DFT results

[PBEsol, harmonic] Ga2In2Ba (I4/mmm, No. 139): PBEsol first phonon gap edge ratio (upper/lower, 1 if gapless) = 1.32, zero-point vibrational energy calculated with PBEsol = 19.7 meV/atom, phonon entropy at 298 K calculated with the PBEsol functional = 222.0 J/(mol K)
[PBEsol, harmonic] CuCaSb (P6_3/mmc, No. 194), element: Sb: PBEsol first phonon gap edge ratio (upper/lower, 1 if gapless) = 1, zero-point vibrational energy calculated with PBEsol = 24.8 meV/atom, phonon entropy at 298 K calculated with the PBEsol functional = 117.3 J/(mol K), harmonic lattice specific heat at 298 K computed with the PBEsol functional = 72.0 J/(mol K), Sb-projected mean phonon frequency from PBEsol = 116 1/cm, single-axis r.m.s. vibration amplitude of antimony at 298 K calculated with the PBEsol functional = 0.097 Å
[PBEsol, harmonic] Rh2SrGe2 (I4/mmm, No. 139), element: Ge: PBEsol first phonon gap edge ratio (upper/lower, 1 if gapless) = 1.25, zero-point vibrational energy calculated with PBEsol = 30.9 meV/atom, phonon entropy at 298 K calculated with the PBEsol functional = 166.5 J/(mol K), Ge-projected mean phonon frequency from PBEsol = 188 1/cm, PBEsol ⟨F⟩ of Ge = 169 N/m, single-axis r.m.s. vibration amplitude of germanium at 0 K calculated with the PBEsol functional = 0.0387 Å
[PBEsol, harmonic] Be3Pt2Mg3 (R-3m, No. 166), element: Pt: PBEsol first phonon gap edge ratio (upper/lower, 1 if gapless) = 1.19, zero-point vibrational energy calculated with PBEsol = 48.5 meV/atom, phonon entropy at 298 K calculated with the PBEsol functional = 215.2 J/(mol K), Pt-projected mean phonon frequency from PBEsol = 85 1/cm, PBEsol ⟨F⟩ of Pt = 124 N/m, single-axis r.m.s. vibration amplitude of platinum at 0 K calculated with the PBEsol functional = 0.0356 Å
[PBEsol, harmonic] defect chalcopyrite cadmium indium telluride (CdIn2Te4) (I-4, No. 82): PBEsol first phonon gap edge ratio (upper/lower, 1 if gapless) = 1.13, zero-point vibrational energy calculated with PBEsol = 19.0 meV/atom, phonon entropy at 298 K calculated with the PBEsol functional = 329.7 J/(mol K), harmonic lattice specific heat at 298 K computed with the PBEsol functional = 170.1 J/(mol K)
[PBEsol, harmonic] SnCdTl2Te4 (I-42m, No. 121), element: Tl: PBEsol first phonon gap edge ratio (upper/lower, 1 if gapless) = 1.18, zero-point vibrational energy calculated with PBEsol = 14.5 meV/atom, phonon entropy at 298 K calculated with the PBEsol functional = 436.0 J/(mol K), Tl-projected mean phonon frequency from PBEsol = 38 1/cm, PBEsol ⟨F⟩ of Tl = 20 N/m
[PBEsol, harmonic] Ti2CN (R-3m): PBEsol first phonon gap edge ratio (upper/lower, 1 if gapless) = 1.14, zero-point vibrational energy calculated with PBEsol = 79.7 meV/atom, phonon entropy at 298 K calculated with the PBEsol functional = 53.6 J/(mol K), harmonic lattice specific heat at 298 K computed with the PBEsol functional = 70.0 J/(mol K)
[PBEsol, harmonic] Sc2MgAl (Fm-3m): PBEsol first phonon gap edge ratio (upper/lower, 1 if gapless) = 1.05, zero-point vibrational energy calculated with PBEsol = 38.0 meV/atom, phonon entropy at 298 K calculated with the PBEsol functional = 113.2 J/(mol K), harmonic lattice specific heat at 298 K computed with the PBEsol functional = 91.2 J/(mol K)
[PBEsol, harmonic] Co2SmC2 (I4/mmm, No. 139): PBEsol first phonon gap edge ratio (upper/lower, 1 if gapless) = 1.19, zero-point vibrational energy calculated with PBEsol = 62.3 meV/atom, phonon entropy at 298 K calculated with the PBEsol functional = 105.0 J/(mol K)
[PBEsol, harmonic] IrLaGe (I4_1md, No. 109): PBEsol first phonon gap edge ratio (upper/lower, 1 if gapless) = 1.5, zero-point vibrational energy calculated with PBEsol = 22.7 meV/atom, phonon entropy at 298 K calculated with the PBEsol functional = 128.1 J/(mol K)
[PBEsol, harmonic] Pb3BaCl8 (Pm-3m, No. 221): PBEsol first phonon gap edge ratio (upper/lower, 1 if gapless) = 1, zero-point vibrational energy calculated with PBEsol = 20.6 meV/atom, phonon entropy at 298 K calculated with the PBEsol functional = 535 J/(mol K), harmonic lattice specific heat at 298 K computed with the PBEsol functional = 290 J/(mol K)
[PBEsol, harmonic] InKI2 (R-3m, No. 166), element: K: PBEsol first phonon gap edge ratio (upper/lower, 1 if gapless) = 1, zero-point vibrational energy calculated with PBEsol = 11.6 meV/atom, phonon entropy at 298 K calculated with the PBEsol functional = 231.6 J/(mol K), harmonic lattice specific heat at 298 K computed with the PBEsol functional = 98.8 J/(mol K), K-projected mean phonon frequency from PBEsol = 97 1/cm, single-axis r.m.s. vibration amplitude of potassium at 298 K calculated with the PBEsol functional = 0.200 Å
[PBEsol, harmonic] Pd4Au3Hg (Im-3m): PBEsol first phonon gap edge ratio (upper/lower, 1 if gapless) = 1.06, zero-point vibrational energy calculated with PBEsol = 22.0 meV/atom, phonon entropy at 298 K calculated with the PBEsol functional = 336.8 J/(mol K), harmonic lattice specific heat at 298 K computed with the PBEsol functional = 193.6 J/(mol K)
[PBEsol, harmonic] antiperovskite Sc3InN (Pm-3m): PBEsol first phonon gap edge ratio (upper/lower, 1 if gapless) = 1.26, zero-point vibrational energy calculated with PBEsol = 46.4 meV/atom, phonon entropy at 298 K calculated with the PBEsol functional = 126.5 J/(mol K)
[PBEsol, harmonic] calcium perchlorate (Ca(ClO4)2) (I-4, No. 82): PBEsol first phonon gap edge ratio (upper/lower, 1 if gapless) = 1.84, zero-point vibrational energy calculated with PBEsol = 89.5 meV/atom, phonon entropy at 298 K calculated with the PBEsol functional = 219 J/(mol K); vs expt.: Ca(ClO4)2 (Pbca): standard entropy = 233 J/(mol K) (298.15 K)
[PBEsol, harmonic] ThLa2O5 (R-3m, No. 166), element: Th: PBEsol first phonon gap edge ratio (upper/lower, 1 if gapless) = 1, zero-point vibrational energy calculated with PBEsol = 50.7 meV/atom, phonon entropy at 298 K calculated with the PBEsol functional = 196.0 J/(mol K), harmonic lattice specific heat at 298 K computed with the PBEsol functional = 168.8 J/(mol K), Th-projected mean phonon frequency from PBEsol = 134 1/cm, single-axis r.m.s. vibration amplitude of thorium at 298 K calculated with the PBEsol functional = 0.059 Å
[PBEsol, harmonic] ordered Sr0.5Ca0.5PdH2 (P4/mmm, No. 123): PBEsol first phonon gap edge ratio (upper/lower, 1 if gapless) = 3, zero-point vibrational energy calculated with PBEsol = 88.8 meV/atom, phonon entropy at 298 K calculated with the PBEsol functional = 85.6 J/(mol K), harmonic lattice specific heat at 298 K computed with the PBEsol functional = 64.0 J/(mol K)
[PBEsol, harmonic] TlLiI2 (I4/mcm, No. 140), element: Tl: PBEsol first phonon gap edge ratio (upper/lower, 1 if gapless) = 2.65, zero-point vibrational energy calculated with PBEsol = 19.0 meV/atom, phonon entropy at 298 K calculated with the PBEsol functional = 209.2 J/(mol K), harmonic lattice specific heat at 298 K computed with the PBEsol functional = 96.4 J/(mol K), Tl-projected mean phonon frequency from PBEsol = 35 1/cm, single-axis r.m.s. vibration amplitude of thallium at 298 K calculated with the PBEsol functional = 0.215 Å
[PBEsol, harmonic] monoclinic CsSnCl3 (P21/c): PBEsol first phonon gap edge ratio (upper/lower, 1 if gapless) = 1.04, zero-point vibrational energy calculated with PBEsol = 18.8 meV/atom, phonon entropy at 298 K calculated with the PBEsol functional = 245.0 J/(mol K), harmonic lattice specific heat at 298 K computed with the PBEsol functional = 121.5 J/(mol K)
[PBEsol, harmonic] ytterbium(II) oxide (YbO) (Fm-3m, No. 225): PBEsol first phonon gap edge ratio (upper/lower, 1 if gapless) = 1.76, zero-point vibrational energy calculated with PBEsol = 44.1 meV/atom, phonon entropy at 298 K calculated with the PBEsol functional = 55.0 J/(mol K)
[PBEsol, harmonic] Al2Au2Pa (I4/mmm, No. 139), element: Au: PBEsol first phonon gap edge ratio (upper/lower, 1 if gapless) = 1.39, zero-point vibrational energy calculated with PBEsol = 30.2 meV/atom, phonon entropy at 298 K calculated with the PBEsol functional = 191.0 J/(mol K), Au-projected mean phonon frequency from PBEsol = 95 1/cm, PBEsol ⟨F⟩ of Au = 147 N/m, single-axis r.m.s. vibration amplitude of gold at 0 K calculated with the PBEsol functional = 0.0344 Å
[PBEsol, harmonic] RhLiSe2 (P-3m1, No. 164): PBEsol first phonon gap edge ratio (upper/lower, 1 if gapless) = 1.13, zero-point vibrational energy calculated with PBEsol = 35.9 meV/atom, phonon entropy at 298 K calculated with the PBEsol functional = 118.4 J/(mol K)
[PBEsol, harmonic] InYBa2O5 (Ima2, No. 46): PBEsol first phonon gap edge ratio (upper/lower, 1 if gapless) = 1.17, zero-point vibrational energy calculated with PBEsol = 45.7 meV/atom, phonon entropy at 298 K calculated with the PBEsol functional = 259.2 J/(mol K)
[PBEsol, harmonic] In6MgCa (Fm-3m, No. 225): PBEsol first phonon gap edge ratio (upper/lower, 1 if gapless) = 1.11, zero-point vibrational energy calculated with PBEsol = 17.6 meV/atom, phonon entropy at 298 K calculated with the PBEsol functional = 384.0 J/(mol K)